Calculated properties

A neutral Al antisite on the Mo site (8-fold site) in Al2Mo4WTa (space group R-3m) (32-atom cell, from the pure elements) was studied in OFR2 (remark: doubtful: it includes the strain energy of another functional's geometry), where its formation enthalpy equals -0.7 eV.
GaHg2AgTe4 (space group I-42m) (-2.25% biaxial strain in the (001) plane) was studied in HSE06, where its theoretical electronic band gap equals 0.5 eV.
Ba2RhCu (space group Amm2) was studied in r2SCAN, where its density of electronic states at ε_F equals 0.24 per eV per atom.
Cu3TeO3Cl3 (space group P-1) was studied in r2SCAN+U, where its net magnetic moment μ equals 0.0 Bohr magnetons per atom.
Within r2SCAN, RuCu2O5 (space group P2/m) is found to have an E_f of -0.8 eV/atom.
Electron carriers in Ga2BaO4 (space group Cc) was studied in r2SCAN with spin–orbit coupling, where its absolute Seebeck coefficient S(T = 300 K) at doping level N = 1e+18 cm⁻³ equals -373 μV/K, its absolute Seebeck coefficient S(T = 300 K) at doping level N = 1e+19 cm⁻³ equals -186 μV/K and its absolute Seebeck coefficient S(T = 300 K) at doping level N = 1e+20 cm⁻³ equals -55 μV/K.
Within r2SCAN, La3Ag2Ga9 (space group Immm) is found to have a volume-specific absorption cross-section σ_abs/V of a small sphere in H₂O (400–700 nm) of 12 μm²/μm³ and a volume-specific absorption cross-section σ_abs/V of a small sphere in H₂O (700–1350 nm) of 4.4 μm²/μm³.
TiHf2Se3Te3 (space group P3m1) (+3% uniaxial strain along [11-20]) was studied in v2-sregTM, where its DOS near E_F (about ±0.2 eV) equals 0.232 states/eV per atom.